Calculations on a (100)-oriented Au$_{2}$Ag$_{2}$SnBi surface (space group I4mm, tetragonal) (film thickness 6.2 Å) with DFT (PBEsol) (remark: doubtful) yield a density of states within about 0.2 eV of the Fermi level of 0.261 states/eV per atom.
Calculations on AuRh3 (space group P-6m2) with DFT-LDA yield a density of states within about 0.2 eV of the Fermi level of 1.658 states/eV per atom and a mean Fermi velocity of 2.884 10⁵ m/s.
Calculations on Ca2CuO3 (space group Immm) with DFT (PBEsol) yield a density of states within about 0.2 eV of the Fermi level of 0.117 states/eV per atom, a shear modulus (Hill average) of 68.41 GPa, a Young's modulus (Hill average) of 173.2 GPa, a Poisson's ratio (Hill average) of 0.266, a longitudinal speed of sound in a polycrystal of 7.042 km/s and a transverse speed of sound in a polycrystal of 3.978 km/s.
Calculations on YRu$_{2}$AsSi (space group I4mm, tetragonal) with MN15-L yield a density of states within about 0.2 eV of the Fermi level of 0.328 states/eV per atom.